With r2SCAN, we obtain for filled skutterudite Co4SnSb12 a nearest neighbours (Co–Sb) of 2.55 Å and a nearest neighbours (Sn–Sb) of 3.36 Å.
Calculations on LiAcOBr2 (P4/nmm) with r2SCAN yield a nearest neighbours (Ac–O) of 2.47 Å and a nearest neighbours (Li–Br) of 2.53 Å.
With r2SCAN+rVV10, we obtain for Y2InTe4 (Fd-3m) a nearest neighbours (In–Te) of 2.90 Å and a nearest neighbours (Y–Te) of 3.07 Å.
Calculations on ScZr2ZnN (P4/mmm) with r2SCAN yield a nearest neighbours (Sc–N) of 2.18 Å, a nearest neighbours (Zr–N) of 2.22 Å and a nearest neighbours (Zr–Zn) of 3.11 Å.
Calculations on BaW4O12 (Im-3m) with r2SCAN+U yield a nearest neighbours (W–O) of 1.93 Å and a nearest neighbours (Ba–O) of 2.72 Å.
Calculations on CaLuGaO4 (Pnma) with r2SCAN yield a nearest neighbours (Ga–O) of 1.80 Å, a nearest neighbours (Lu–O) of 2.18 Å and a nearest neighbours (Ca–O) of 2.28 Å.
Calculations on Zr2Rh2Sn (P4/mbm) with r2SCAN yield a nearest neighbours (Zr–Rh) of 2.70 Å and a nearest neighbours (Rh–Sn) of 2.95 Å.
With r2SCAN, we obtain for BaAu2Ga (Pmmn) a nearest neighbours (Au–Ga) of 2.70 Å and a nearest neighbours (Ba–Au) of 3.42 Å.
With r2SCAN, we obtain for La2Ni4SnAs3 (P-4m2) a nearest neighbours (Ni–As) of 2.38 Å, a nearest neighbours (Ni–Sn) of 2.51 Å and a nearest neighbours (La–Ni) of 3.13 Å.
With r2SCAN, we obtain for Zr5TiZn6 (Cmmm) a nearest neighbours (Ti–Zn) of 2.76 Å and a nearest neighbours (Zr–Zn) of 2.81 Å.
Calculations on Ta2NbAu (P4/mmm) with r2SCAN yield a nearest neighbours (Ta–Nb) of 2.82 Å and a nearest neighbours (Ta–Au) of 2.89 Å.
With r2SCAN+rVV10, we obtain for Na4Sm3BiSe8 (R-3m) a nearest neighbours (Sm–Se) of 2.92 Å, a nearest neighbours (Bi–Se) of 2.93 Å and a nearest neighbours (Na–Se) of 3.01 Å.
Calculations on CsYSnBr6 (P312) with r2SCAN+rVV10 yield a nearest neighbours (Y–Br) of 2.80 Å, a nearest neighbours (Sn–Br) of 2.97 Å and a nearest neighbours (Cs–Br) of 3.55 Å.
With r2SCAN+rVV10, we obtain for HgGeSe (P21/m) a nearest neighbours (Ge–Se) of 2.61 Å and a nearest neighbours (Hg–Ge) of 2.89 Å.
Calculations on Y3MnC3 (Cmcm) with r2SCAN yield a nearest neighbours (Mn–C) of 1.80 Å and a nearest neighbours (Y–C) of 2.41 Å.
With r2SCAN+rVV10, we obtain for NH4HF2 (Pmna) a nearest neighbours (N–H) of 1.03 Å and a nearest neighbours (H–F) of 1.14 Å.